Calculations on Sc$_{3}$Ta$_{2}$WC$_{6}$ (scandium tantalum tungsten carbide) (space group C2/m, no. 12) with r2SCAN yield a free-carrier plasma energy without interband screening of 4.42 eV, a minimum Drude plasma frequency over polarization directions of 4.32 eV, a lowest plasmon frequency of 21.99 eV, a solar absorptance α$_{s}$ (opaque) of 52 %, a luminous transmittance of a 10 nm thick film of 29 % and a hyperbolic bandwidth of 0.00 eV. With r2SCAN, we obtain for Au$_{3}$InSn intermetallic (space group P2$_{1}$/m, no. 11) a free-carrier plasma energy without interband screening of 6.17 eV, a minimum Drude plasma frequency over polarization directions of 6.04 eV, a lowest plasmon frequency of 11.17 eV, a plasmonic FOM (−Re ε/Im ε) at 633 nm of 0.96, a solar absorptance α$_{s}$ (opaque) of 24 % and a luminous transmittance of a 10 nm thick film of 22 %. Calculations on La$_{2}$Ni$_{3}$AgGa$_{4}$ intermetallic (space group P$\bar{4}$m2, no. 115) with r2SCAN yield a free-carrier plasma energy without interband screening of 4.18 eV, a minimum Drude plasma frequency over polarization directions of 3.13 eV, a lowest plasmon frequency of 13.05 eV, a plasmonic FOM (−Re ε/Im ε) at 633 nm of 0.48, a solar absorptance α$_{s}$ (opaque) of 37 % and a luminous transmittance of a 10 nm thick film of 34 %. Calculations on ScHfNiPt intermetallic (space group F$\bar{4}$3m, no. 216) with r2SCAN yield a free-carrier plasma energy without interband screening of 5.51 eV, a lowest plasmon frequency of 12.79 eV, a plasmonic FOM (−Re ε/Im ε) at 633 nm of 0.03, a solar absorptance α$_{s}$ (opaque) of 41 %, a luminous transmittance of a 10 nm thick film of 44 % and an absorptive part ε$_{2}$ of the interband dielectric function averaged from 800 to 2500 nm of 19. Calculations on Sc$_{2}$BiN (scandium bismuth nitride) (space group P4/nmm, no. 129) with r2SCAN yield a free-carrier plasma energy without interband screening of 1.60 eV, a minimum Drude plasma frequency over polarization directions of 1.46 eV, a lowest plasmon frequency of 15.05 eV, a solar absorptance α$_{s}$ (opaque) of 56 %, a luminous transmittance of a 10 nm thick film of 31 % and a hyperbolic bandwidth of 0.00 eV. Calculations on Y$_{2}$Sc$_{3}$Si$_{4}$ (yttrium scandium silicide) (space group P2$_{1}$/c, no. 14) with r2SCAN yield a free-carrier plasma energy without interband screening of 2.07 eV, a minimum Drude plasma frequency over polarization directions of 1.58 eV, a lowest plasmon frequency of 15.33 eV, a solar absorptance α$_{s}$ (opaque) of 51 %, a luminous transmittance of a 10 nm thick film of 28 % and a hyperbolic bandwidth of 0.00 eV. With r2SCAN, we obtain for La2Zn3GaAl4 (space group P-4m2) a free-carrier plasma energy without interband screening of 3.75 eV, a minimum Drude plasma frequency over polarization directions of 2.53 eV, a lowest plasmon frequency of 13.39 eV, a solar absorptance α$_{s}$ (opaque) of 39 %, a luminous transmittance of a 10 nm thick film of 17 % and a hyperbolic bandwidth of 0.00 eV. Calculations on PrCd2 (space group P6/mmm) with r2SCAN yield a free-carrier plasma energy without interband screening of 4.77 eV, a minimum Drude plasma frequency over polarization directions of 4.06 eV, a lowest plasmon frequency of 10.45 eV, a plasmonic FOM (−Re ε/Im ε) at 633 nm of 0.50, a solar absorptance α$_{s}$ (opaque) of 41 % and a luminous transmittance of a 10 nm thick film of 37 %. Calculations on Sc$_{3}$TiNb$_{3}$N$_{8}$ (scandium titanium niobium nitride) (space group R$\bar{3}$m, no. 166) with r2SCAN yield a free-carrier plasma energy without interband screening of 4.49 eV, a minimum Drude plasma frequency over polarization directions of 3.38 eV, a lowest plasmon frequency of 13.59 eV, a solar absorptance α$_{s}$ (opaque) of 54 %, a luminous transmittance of a 10 nm thick film of 48 % and a hyperbolic bandwidth of 0.18 eV. With r2SCAN, we obtain for MgPt$_{3}$Si (magnesium platinum silicide) (space group Cm, no. 8) a free-carrier plasma energy without interband screening of 3.48 eV, a minimum Drude plasma frequency over polarization directions of 3.04 eV, a lowest plasmon frequency of 17.19 eV, a plasmonic FOM (−Re ε/Im ε) at 633 nm of 0.17, a solar absorptance α$_{s}$ (opaque) of 40 % and a luminous transmittance of a 10 nm thick film of 24 %. Calculations on YRuRhGe$_{2}$ (yttrium ruthenium rhodium germanide) (space group I$\bar{4}$m2, no. 119) with r2SCAN yield a free-carrier plasma energy without interband screening of 4.74 eV, a minimum Drude plasma frequency over polarization directions of 3.98 eV, a lowest plasmon frequency of 15.29 eV, a solar absorptance α$_{s}$ (opaque) of 48 %, a luminous transmittance of a 10 nm thick film of 30 % and a hyperbolic bandwidth of 0.00 eV. With r2SCAN, we obtain for Zr$_{3}$Al$_{3}$C (zirconium aluminum carbide) (space group Fd$\bar{3}$m, no. 227) a free-carrier plasma energy without interband screening of 2.19 eV, a lowest plasmon frequency of 16.73 eV, a solar absorptance α$_{s}$ (opaque) of 46 %, a luminous transmittance of a 10 nm thick film of 25 % and an absorptive part ε$_{2}$ of the interband dielectric function averaged from 800 to 2500 nm of 34.